Simulation summary

* Ba3In2O6 [R-3c]: r2SCAN, harmonic, at constant volume harmonic heat capacity at 298 K by r2SCAN 240 J/(mol K)
* PrGaO3 [Pnma]: r2SCAN, harmonic, at constant volume harmonic heat capacity at 298 K by r2SCAN 99.5 J/(mol K)